First-principles data

La4AsNSe2 (P2/m) was studied in r2SCAN+rVV10 (remark: metallic, and in good metals electrons carry most of the heat), where its bulk over shear modulus equals 1.84, its longitudinal sound speed equals 4.71 km/s, its transverse sound speed equals 2.64 km/s, its mean sound speed equals 2.94 km/s, its Debye temperature equals 296 K and its minimum lattice thermal conductivity equals 0.63 W/(m K). AlAs(110)/HfSe2(0001) was studied in r2SCAN+rVV10, where its work of separation equals 0.22 J/m², its shortest distance across equals 3.39 Å and its interface dipole equals -0.06 eV. Within r2SCAN+rVV10, FrLiPo (P4/nmm) is found to have a highest phonon frequency of 302 cm-1, a highest longitudinal phonon frequency at gamma of 302 cm-1, a mean phonon frequency of 115 cm-1, a Debye temperature of the mean phonon frequency of 220 K, a widest phonon gap of 147 cm-1 and a zero point energy of 21.4 meV/atom. Nd4O4Se3 (Amm2) was studied in r²SCAN, where its elastic constant (C44) equals 48.6 GPa, its elastic constant (C55) equals 8.9 GPa and its elastic constant (C66) equals 51.8 GPa. Within r²SCAN, ordered Mg0.5Zn0.5ZrRh2 (R-3m) is found to have a field gradient's asymmetry (Zn) of 0.00, a quadrupole coupling size (Zn) of 0.210 MHz and a highest NQR line (Zn) of 0.063 MHz. ScZrTi2As2 (I4mm) (on the lattice of ScZrTi2Sb2) was studied in r²SCAN, where its lowest optical phonon at the zone centre (negative if imaginary) equals 109.0 cm⁻¹. F on the O site (FO) in Ca2HfO4 (Pbam) (site 4h at 0.14 0.81 0.5, in the growth that favours it most) was studied in r2SCAN with HSE06 band edges (remark: further charges may be stable), where its formation energy with Fermi level at valence band top (charge +1) equals -3.79 eV. A neutral missing K atom (VK) in K3Dy2YTe6 (C2/m) (site 4g at 0 0.33 0, K-rich) was studied in r2SCAN+rVV10, where its unrelaxed formation energy equals 3.17 eV.